compound, space group, case, functional, Ead of C using RPBE [eV]
Cu2Ga2TeS3, C2, (101) surface, RPBE, 4.13